We ran PBEsol+DMFT on intermetallic Sn3PdNi12 (P4/mmm) and found that its coefficient of the T-linear term in the electronic heat capacity is 67.01 mJ/(mol K²).
We ran r2SCAN on intermetallic Sm5Ga3 (P4/ncc) and found that its total density of states (TDOS) at EF is 0.70 per eV per atom, its bare linear specific-heat coefficient γb is 13.12 mJ/(mol K²), its theoretical density is 7.35 g cm⁻³ and its total mag. moment w/o 4f contribution is 0.25 μB per formula unit.
When intermetallic Sr2ZnIn4Ga3 (P-4m2) is calculated with r2SCAN, the energy above the convex hull is 35 meV atom⁻¹, the cohesive energy Ec is 2.72 eV/atom, the total density of states (TDOS) at EF is 0.26 per eV per atom, the bare linear specific-heat coefficient γb is 6.1 mJ/(mol K²) and the theoretical density is 6.13 g cm⁻³.
We ran r2SCAN on intermetallic MgPdAl2 (Cmcm) and found that its energy above the convex hull is 5 meV atom⁻¹, its cohesive energy Ec is 3.79 eV/atom, its total density of states (TDOS) at EF is 0.28 per eV per atom, its bare linear specific-heat coefficient γb is 2.64 mJ/(mol K²) and its theoretical density is 4.48 g cm⁻³.